Q: What does DFT (r2SCAN) give for ordered La2Rh2Al0.5In0.5 (space group C2/m)?
A: The mean distance from the Al site to its 4 nearest neighbours is 2.489 Å.